When V2Ir5Mn [Amm2] (on the lattice of Ta2Ir5Mn) is calculated with BEEF-vdW, the theoretical VBM–CBM gap is 0.0 eV.